Computed values

Q: What does r2SCAN+U give for MnInMoF6 (P-31c, #163)?
A: The rms displacement of F along c at 298 K is 0.208 Å and the square root of the mean-square displacement (MSD) of F along an axis normal to c at 298 K is 0.168 Å.

Q: What does r2SCAN+rVV10 give for Ba4Te3Se (Cmmm, #65)?
A: The rms displacement of Se along the a axis at 298 K is 0.116 Å, the rms vibrational amplitude of Se in the b direction at 298 K is 0.117 Å and the rms displacement of Se along c at 298 K is 0.115 Å.

Task: estimate the r2SCAN meta-GGA result for MnPd2 (Pnma, #62).
Answer: rms displacement of Mn along the a axis at 298 K 0.082 Å, rms vibrational amplitude of Mn in the b direction at 298 K 0.081 Å, rms displacement of Mn along c at 298 K 0.080 Å, rms displacement of Pd along the a axis at 298 K 0.076 Å, rms vibrational amplitude of Pd in the b direction at 298 K 0.075 Å and rms displacement of Pd along c at 298 K 0.077 Å

Q: What does r2SCAN meta-GGA give for La3BeVS7 (P63, #173)?
A: The rms displacement of S along c at 298 K is 0.093 Å and the square root of the mean-square displacement (MSD) of S along an axis normal to c at 298 K is 0.096 Å.

Q: What does r2SCAN+rVV10 give for Sr3GeTe4 (Pmn21, #31)?
A: The rms displacement of Sr along the a axis at 298 K is 0.114 Å, the rms vibrational amplitude of Sr in the b direction at 298 K is 0.117 Å, the rms displacement of Sr along c at 298 K is 0.117 Å, the rms displacement of Ge along the a axis at 298 K is 0.221 Å, the rms vibrational amplitude of Ge in the b direction at 298 K is 0.142 Å and the rms displacement of Ge along c at 298 K is 0.142 Å.

Q: What does r2SCAN+rVV10 give for Ca3BiAs (Pmmn, #59)?
A: The rms displacement of As along the a axis at 298 K is 0.094 Å, the rms vibrational amplitude of As in the b direction at 298 K is 0.094 Å and the rms displacement of As along c at 298 K is 0.095 Å.

Q: What does r2SCAN+rVV10 give for AgGaSnSe4 (I-4, #82)?
A: The rms displacement of Ag along c at 298 K is 0.156 Å, the square root of the mean-square displacement (MSD) of Ag along an axis normal to c at 298 K is 0.164 Å, the rms displacement of Ga along c at 298 K is 0.112 Å, the square root of the mean-square displacement (MSD) of Ga along an axis normal to c at 298 K is 0.128 Å, the rms displacement of Sn along c at 298 K is 0.111 Å and the square root of the mean-square displacement (MSD) of Sn along an axis normal to c at 298 K is 0.112 Å.

Task: estimate the r2SCAN+rVV10 result for Rb2Mn3S4 (Ibam).
Answer: rms displacement of Rb along the a axis at 298 K 0.145 Å, rms vibrational amplitude of Rb in the b direction at 298 K 0.136 Å, rms displacement of Rb along c at 298 K 0.136 Å, rms displacement of Mn along the a axis at 298 K 0.106 Å, rms vibrational amplitude of Mn in the b direction at 298 K 0.108 Å and rms displacement of Mn along c at 298 K 0.115 Å

Task: estimate the r2SCAN+rVV10 result for Bi2Sn2Se5 (P-3m1, #164).
Answer: rms displacement of Bi along c at 298 K 0.132 Å, square root of the mean-square displacement (MSD) of Bi along an axis normal to c at 298 K 0.109 Å, rms displacement of Sn along c at 298 K 0.136 Å, square root of the mean-square displacement (MSD) of Sn along an axis normal to c at 298 K 0.116 Å, rms displacement of Se along c at 298 K 0.118 Å and square root of the mean-square displacement (MSD) of Se along an axis normal to c at 298 K 0.100 Å

Task: estimate the r2SCAN+rVV10 result for NaLiAl2Te4 (I-4, #82).
Answer: rms displacement of Na along c at 298 K 0.302 Å, square root of the mean-square displacement (MSD) of Na along an axis normal to c at 298 K 0.179 Å, rms displacement of Li along c at 298 K 0.221 Å, square root of the mean-square displacement (MSD) of Li along an axis normal to c at 298 K 0.185 Å, rms displacement of Al along c at 298 K 0.139 Å and square root of the mean-square displacement (MSD) of Al along an axis normal to c at 298 K 0.139 Å

Q: What does r2SCAN meta-GGA give for YMn2Ge2 (I4/mmm, #139)?
A: The rms displacement of Y along c at 298 K is 0.090 Å, the square root of the mean-square displacement (MSD) of Y along an axis normal to c at 298 K is 0.083 Å, the rms displacement of Mn along c at 298 K is 0.083 Å, the square root of the mean-square displacement (MSD) of Mn along an axis normal to c at 298 K is 0.084 Å, the rms displacement of Ge along c at 298 K is 0.080 Å and the square root of the mean-square displacement (MSD) of Ge along an axis normal to c at 298 K is 0.082 Å.

Q: What does r2SCAN meta-GGA give for Ag2W2O7 (P-1, #2)?
A: The rms displacement of Ag along the a axis at 298 K is 0.149 Å, the rms vibrational amplitude of Ag in the b direction at 298 K is 0.125 Å, the rms displacement of Ag along c at 298 K is 0.097 Å, the rms displacement of W along the a axis at 298 K is 0.072 Å, the rms vibrational amplitude of W in the b direction at 298 K is 0.098 Å and the rms displacement of W along c at 298 K is 0.081 Å.

Task: estimate the r2SCAN+rVV10 result for FrK4H5 (C2/m, #12).
Answer: rms displacement of H along the a axis at 298 K 0.211 Å, rms vibrational amplitude of H in the b direction at 298 K 0.210 Å and rms displacement of H along c at 298 K 0.213 Å

Task: estimate the r2SCAN meta-GGA result for Ga7BN8 (Cm, #8).
Answer: rms displacement of N along the a axis at 298 K 0.060 Å, rms vibrational amplitude of N in the b direction at 298 K 0.061 Å and rms displacement of N along c at 298 K 0.060 Å

Q: What does r2SCAN meta-GGA give for Rb2NaAl3F12 (P21/m, #11)?
A: The rms displacement of Al along the a axis at 298 K is 0.089 Å, the rms vibrational amplitude of Al in the b direction at 298 K is 0.075 Å, the rms displacement of Al along c at 298 K is 0.080 Å, the rms displacement of F along the a axis at 298 K is 0.123 Å, the rms vibrational amplitude of F in the b direction at 298 K is 0.117 Å and the rms displacement of F along c at 298 K is 0.117 Å.

Task: estimate the r2SCAN+rVV10 result for Cs2Ag2TiS4 (P42/mcm).
Answer: rms displacement of S along c at 298 K 0.127 Å and square root of the mean-square displacement (MSD) of S along an axis normal to c at 298 K 0.117 Å

Task: estimate the r2SCAN+U result for MnZr(AsO4)2 (I-4m2).
Answer: rms displacement of Mn along c at 298 K 0.076 Å, square root of the mean-square displacement (MSD) of Mn along an axis normal to c at 298 K 0.078 Å, rms displacement of Zr along c at 298 K 0.055 Å, square root of the mean-square displacement (MSD) of Zr along an axis normal to c at 298 K 0.062 Å, rms displacement of As along c at 298 K 0.053 Å and square root of the mean-square displacement (MSD) of As along an axis normal to c at 298 K 0.066 Å

Task: estimate the r2SCAN meta-GGA result for Sm3SbO3 (C2/m, #12).
Answer: rms displacement of O along the a axis at 298 K 0.089 Å, rms vibrational amplitude of O in the b direction at 298 K 0.079 Å and rms displacement of O along c at 298 K 0.095 Å

Q: What does r2SCAN meta-GGA give for marcasite-type OsP2 (Pnnm, #58)?
A: The rms displacement of Os along the a axis at 298 K is 0.045 Å, the rms vibrational amplitude of Os in the b direction at 298 K is 0.043 Å, the rms displacement of Os along c at 298 K is 0.042 Å, the rms displacement of P along the a axis at 298 K is 0.051 Å, the rms vibrational amplitude of P in the b direction at 298 K is 0.053 Å and the rms displacement of P along c at 298 K is 0.058 Å.

Q: What does r2SCAN+U give for CoFeO(PO4) (Pnma, #62)?
A: The rms displacement of Co along the a axis at 298 K is 0.086 Å, the rms vibrational amplitude of Co in the b direction at 298 K is 0.066 Å, the rms displacement of Co along c at 298 K is 0.071 Å, the rms displacement of Fe along the a axis at 298 K is 0.071 Å, the rms vibrational amplitude of Fe in the b direction at 298 K is 0.065 Å and the rms displacement of Fe along c at 298 K is 0.080 Å.

Q: What does r2SCAN meta-GGA give for CaYRh2Zn (Imm2, #44)?
A: The rms displacement of Rh along the a axis at 298 K is 0.095 Å, the rms vibrational amplitude of Rh in the b direction at 298 K is 0.094 Å, the rms displacement of Rh along c at 298 K is 0.103 Å, the rms displacement of Zn along the a axis at 298 K is 0.083 Å, the rms vibrational amplitude of Zn in the b direction at 298 K is 0.100 Å and the rms displacement of Zn along c at 298 K is 0.115 Å.

Q: What does r2SCAN meta-GGA give for Pr2Cu2O5 (Pbam, #55)?
A: The rms displacement of Pr along the a axis at 298 K is 0.086 Å, the rms vibrational amplitude of Pr in the b direction at 298 K is 0.072 Å, the rms displacement of Pr along c at 298 K is 0.068 Å, the rms displacement of Cu along the a axis at 298 K is 0.075 Å, the rms vibrational amplitude of Cu in the b direction at 298 K is 0.074 Å and the rms displacement of Cu along c at 298 K is 0.056 Å.

Q: What does r2SCAN meta-GGA give for okayamalite (Ca2SiB2O7)?
A: The rms displacement of O along c at 298 K is 0.068 Å and the square root of the mean-square displacement (MSD) of O along an axis normal to c at 298 K is 0.071 Å.

Q: What does r2SCAN meta-GGA give for Zn3Ga2Cr12S24 (I-4m2, #119)?
A: The rms displacement of S along c at 298 K is 0.079 Å and the square root of the mean-square displacement (MSD) of S along an axis normal to c at 298 K is 0.078 Å.

Task: estimate the r2SCAN+U result for NiIrTeO6 (P-31c, #163).
Answer: rms displacement of Ni along c at 298 K 0.075 Å, square root of the mean-square displacement (MSD) of Ni along an axis normal to c at 298 K 0.069 Å, rms displacement of Ir along c at 298 K 0.060 Å, square root of the mean-square displacement (MSD) of Ir along an axis normal to c at 298 K 0.053 Å, rms displacement of Te along c at 298 K 0.062 Å and square root of the mean-square displacement (MSD) of Te along an axis normal to c at 298 K 0.057 Å

Q: What does r2SCAN meta-GGA give for SrMn2AsP (I4mm, #107)?
A: The rms displacement of P along c at 298 K is 0.094 Å and the square root of the mean-square displacement (MSD) of P along an axis normal to c at 298 K is 0.095 Å.

Task: estimate the r2SCAN+rVV10 result for AgMg2GaTe4 (I-42m, #121).
Answer: rms displacement of Ag along c at 298 K 0.184 Å, square root of the mean-square displacement (MSD) of Ag along an axis normal to c at 298 K 0.169 Å, rms displacement of Mg along c at 298 K 0.141 Å, square root of the mean-square displacement (MSD) of Mg along an axis normal to c at 298 K 0.142 Å, rms displacement of Ga along c at 298 K 0.122 Å and square root of the mean-square displacement (MSD) of Ga along an axis normal to c at 298 K 0.125 Å

Q: What does r2SCAN meta-GGA give for TiCuGe (Pnma, #62)?
A: The rms displacement of Ti along the a axis at 298 K is 0.071 Å, the rms vibrational amplitude of Ti in the b direction at 298 K is 0.075 Å, the rms displacement of Ti along c at 298 K is 0.076 Å, the rms displacement of Cu along the a axis at 298 K is 0.092 Å, the rms vibrational amplitude of Cu in the b direction at 298 K is 0.084 Å and the rms displacement of Cu along c at 298 K is 0.077 Å.

Task: estimate the r2SCAN meta-GGA result for TbWB4 (Pbam, #55).
Answer: rms displacement of B along the a axis at 298 K 0.058 Å, rms vibrational amplitude of B in the b direction at 298 K 0.058 Å and rms displacement of B along c at 298 K 0.063 Å